| formula | space group | theory | remark | result | expt. |
|---|---|---|---|---|---|
| forsterite (Mg2O4Si) | Pnma, no. 62 | r2SCAN | - | phononic thermal conductivity κ_ph parallel to the crystallographic a axis at room temperature from the BTE at the r2SCAN level 6.55 W/m·K; κ_ph(300 K) parallel to b from the Peierls–Boltzmann equation at the r²SCAN level 12.05 W/m·K; lattice thermal conductivity along [001] at room temperature obtained by solving the BTE with r2SCAN force constants 13.91 W/m·K; phonon mean-free-path at a normalised accumulated thermal conductivity of 0.5 at room temperature (Peierls–Boltzmann equation, r²SCAN) 29.8 nm; directionally averaged lattice thermal conductivity κ_l at room temperature for a monoisotopic composition (Peierls–Boltzmann equation, r2SCAN) 11.06 W/m·K; 4ph scattering rate Γ_4ph normalised by the total rate for heat-carrying modes at room temperature (BTE with r2SCAN force constants) 4.1 % | thermal conductivity = 0.034 W/(cm K), or 3.4 W/(m K) (forsterite, ceramic), thermal conductivity = 5.06 W/(m K) (forsterite) |
| stannite-type CuGaS4Zn2 | - | r2SCAN | - | phononic thermal conductivity κ_ph parallel to the crystallographic a axis at room temperature from the BTE at the r2SCAN level 15.76 W/m·K; κ_ph(300 K) parallel to b from the Peierls–Boltzmann equation at the r²SCAN level 15.76 W/m·K; lattice thermal conductivity along [001] at room temperature obtained by solving the BTE with r2SCAN force constants 16.61 W/m·K; phonon mean-free-path at a normalised accumulated thermal conductivity of 0.5 at room temperature (Peierls–Boltzmann equation, r²SCAN) 303.9 nm; directionally averaged lattice thermal conductivity κ_l at room temperature for a monoisotopic composition (Peierls–Boltzmann equation, r2SCAN) 16.28 W/m·K; 4ph scattering rate Γ_4ph normalised by the total rate for heat-carrying modes at room temperature (BTE with r2SCAN force constants) 14.9 % | - |
| chalcopyrite BeP2Si | - | r2SCAN | - | phononic thermal conductivity κ_ph parallel to the crystallographic a axis at room temperature from the BTE at the r2SCAN level 124.01 W/m·K; κ_ph(300 K) parallel to b from the Peierls–Boltzmann equation at the r²SCAN level 124.01 W/m·K; lattice thermal conductivity along [001] at room temperature obtained by solving the BTE with r2SCAN force constants 131.52 W/m·K; phonon mean-free-path at a normalised accumulated thermal conductivity of 0.5 at room temperature (Peierls–Boltzmann equation, r²SCAN) 641.1 nm; directionally averaged lattice thermal conductivity κ_l at room temperature for a monoisotopic composition (Peierls–Boltzmann equation, r2SCAN) 128.82 W/m·K; r2SCAN four-phonon scattering fraction for heat-carrying modes at room temperature 5.13 % | - |
| TlCu3In6SiTe13 | P1 | r2SCAN+rVV10 | - | phononic thermal conductivity κ_ph parallel to the crystallographic a axis at room temperature from the BTE at the r2SCAN level 0.38 W/m·K; κ_ph(300 K) parallel to b from the Peierls–Boltzmann equation at the r²SCAN level 0.38 W/m·K; lattice thermal conductivity along [001] at room temperature obtained by solving the BTE with r2SCAN force constants 0.33 W/m·K; phonon mean-free-path at a normalised accumulated thermal conductivity of 0.5 at room temperature (Peierls–Boltzmann equation, r²SCAN) 23.0 nm; directionally averaged lattice thermal conductivity κ_l at room temperature for a monoisotopic composition (Peierls–Boltzmann equation, r2SCAN) 0.37 W/m·K; 4ph scattering rate Γ_4ph normalised by the total rate for heat-carrying modes at room temperature (BTE with r2SCAN force constants) 24.0 % | - |
| P4Sr3Zn2 | C2/m, no. 12 | r2SCAN | without scattering by electrons | phononic thermal conductivity κ_ph parallel to the crystallographic a axis at room temperature from the BTE at the r2SCAN level 3.10 W/m·K; κ_ph(300 K) parallel to b from the Peierls–Boltzmann equation at the r²SCAN level 3.96 W/m·K; lattice thermal conductivity along [001] at room temperature obtained by solving the BTE with r2SCAN force constants 2.78 W/m·K; directionally averaged lattice thermal conductivity κ_l at room temperature for a monoisotopic composition (Peierls–Boltzmann equation, r2SCAN) 3.34 W/m·K; phonon thermal conductivity κ_ph in the direction where it is highest, from the Boltzmann equation with r2SCAN at room temperature 3.96 W/m·K | - |
| KMg2FeAlSi3O12 | P1 | r2SCAN | without scattering by spins | phononic thermal conductivity κ_ph parallel to the crystallographic a axis at room temperature from the BTE at the r2SCAN level 8.61 W/m·K; κ_ph(300 K) parallel to b from the Peierls–Boltzmann equation at the r²SCAN level 7.98 W/m·K; lattice thermal conductivity along [001] at room temperature obtained by solving the BTE with r2SCAN force constants 0.85 W/m·K; directionally averaged lattice thermal conductivity κ_l at room temperature for a monoisotopic composition (Peierls–Boltzmann equation, r2SCAN) 5.78 W/m·K; phonon thermal conductivity κ_ph in the direction where it is highest, from the Boltzmann equation with r2SCAN at room temperature 8.64 W/m·K | - |
| CdMg2O8V2 | Cmce, no. 64 | r2SCAN | - | phononic thermal conductivity κ_ph parallel to the crystallographic a axis at room temperature from the BTE at the r2SCAN level 3.99 W/m·K; κ_ph(300 K) parallel to b from the Peierls–Boltzmann equation at the r²SCAN level 3.73 W/m·K; lattice thermal conductivity along [001] at room temperature obtained by solving the BTE with r2SCAN force constants 4.51 W/m·K; phonon mean-free-path at a normalised accumulated thermal conductivity of 0.5 at room temperature (Peierls–Boltzmann equation, r²SCAN) 30.5 nm; directionally averaged lattice thermal conductivity κ_l at room temperature for a monoisotopic composition (Peierls–Boltzmann equation, r2SCAN) 4.11 W/m·K; 4ph scattering rate Γ_4ph normalised by the total rate for heat-carrying modes at room temperature (BTE with r2SCAN force constants) 5.8 % | - |
| α-O7V2Zn2 | C2/c, no. 15 | r2SCAN | - | phononic thermal conductivity κ_ph parallel to the crystallographic a axis at room temperature from the BTE at the r2SCAN level 2.37 W/m·K; κ_ph(300 K) parallel to b from the Peierls–Boltzmann equation at the r²SCAN level 2.06 W/m·K; lattice thermal conductivity along [001] at room temperature obtained by solving the BTE with r2SCAN force constants 2.70 W/m·K; phonon mean-free-path at a normalised accumulated thermal conductivity of 0.5 at room temperature (Peierls–Boltzmann equation, r²SCAN) 22.8 nm; directionally averaged lattice thermal conductivity κ_l at room temperature for a monoisotopic composition (Peierls–Boltzmann equation, r2SCAN) 2.40 W/m·K; 4ph scattering rate Γ_4ph normalised by the total rate for heat-carrying modes at room temperature (BTE with r2SCAN force constants) 24.5 % | - |
| NbNdO4 | C2/c, no. 15 | r2SCAN | - | phononic thermal conductivity κ_ph parallel to the crystallographic a axis at room temperature from the BTE at the r2SCAN level 3.67 W/m·K; κ_ph(300 K) parallel to b from the Peierls–Boltzmann equation at the r²SCAN level 3.03 W/m·K; lattice thermal conductivity along [001] at room temperature obtained by solving the BTE with r2SCAN force constants 4.23 W/m·K; phonon mean-free-path at a normalised accumulated thermal conductivity of 0.5 at room temperature (Peierls–Boltzmann equation, r²SCAN) 10.8 nm; directionally averaged lattice thermal conductivity κ_l at room temperature for a monoisotopic composition (Peierls–Boltzmann equation, r2SCAN) 3.65 W/m·K; 4ph scattering rate Γ_4ph normalised by the total rate for heat-carrying modes at room temperature (BTE with r2SCAN force constants) 16.1 % | - |